Calculated properties

## Zn$_2$PtO$_4$ (Imma, No. 74)
r2SCAN results
root mean square displacement (RMSD) of O along the crystallographic a axis at 298 K: 0.077 angstrom
rms vibrational amplitude of O in the b direction at 298 K: 0.069 angstrom
298 K rms displacement ⟨u_c²⟩^(1/2) of oxygen atoms: 0.074 angstrom

## Cs$_2$CaU$_2$O$_7$ (I4/mmm, No. 139)
r2SCAN+U results
ab-plane effective electron mass: 3.5 mₑ

## Rb2Cu2ZrTe4 (C222)
HSE06 results
calculated E$_g$: 1.84 eV

## NaZn13-type BaCu$_{13}$
r2SCAN results
remark: without LO-TO splitting
highest phonon wavenumber at q = 0 (without LO–TO splitting): 254 cm-1

## Fr$_4$Tl$_5$As (I4, No. 79)
r2SCAN results
formation energy: -0.24 eV atom⁻¹

## HfS (I41md), on the lattice of TiS
r2SCAN results
min. optical phonon freq. at Γ (imag. as negative): 150.0 cm-1

## NaPd$_4$Cd$_8$ (I4/mmm, No. 139), (310) surface
r2SCAN results
γ$_{surf}$: 0.91 J/m²

## Ba3SrFe2O9 (P-3m1)
r2SCAN+U results
formation energy: -2.24 eV atom⁻¹

## C$_6$H$_4$N$_{10}$S$_2$Zn (C2/c, No. 15)
r2SCAN+rVV10 results
formation energy: 0.19 eV atom⁻¹

## Sc4PtC2 (Cmcm)
r2SCAN results
plasma frequency: 2.67 eV
√⟨v_F²⟩: 2.63 ×10⁵ m/s
ρλ: 23.2 ×10⁻¹⁶ Ω m²
ω$_p$,min: 1.60 eV
Drude plasma energy (maximum over directions): 3.88 eV
resistivity scaling figure of merit ρλ for the best axis: 14.6 ×10⁻¹⁶ Ω m²

## Sr5(PO4)3Br (P63/m)
r2SCAN shifted to the HSE06 gap results
ordinary index n$_o$ at 589 nm (E ⊥ c): 1.71
refractive index at 589 nm for light polarized along c: 1.72

## Ba$_2$YScS$_5$ (Cmc2$_1$, No. 36)
r2SCAN+rVV10 results
elastic constant C$_{44}$: 31.2 GPa
elastic constant C$_{55}$: 28.3 GPa
elastic constant C$_{66}$: 33.4 GPa

## YSc$_2$Pd$_9$ (P4/mmm, No. 123)
r2SCAN results
Y 4d PDOS at E$_F$ (states/eV/Y atom): 0.39
Sc 3d PDOS at E$_F$ (states/eV/Sc atom): 0.35
Pd 4d PDOS at E$_F$ (states/eV/Pd atom): 0.41

## Zr$_3$Ni$_2$ (P4/mbm, No. 127)
r2SCAN results
λ$_{dip}$ (reflectance): 410 nm
reflectivity at the dip wavelength: 48 %

## Pt9Al2Sn (P4/mmm)
r2SCAN results
unscreened intraband plasma energy: 2.91 eV
lowest principal unscreened plasma frequency: 2.15 eV
lowest plasmon energy: 23.42 eV
absorptance averaged over the solar spectrum in the opaque limit: 40 %
daylight transmittance of a 10 nm film: 10 %
energy width ΔE of the hyperbolic window: 0.00 eV

## Ba2Mg(OH)6 (P21/c)
r2SCAN results
splitting of the top two valence bands: 0.00 eV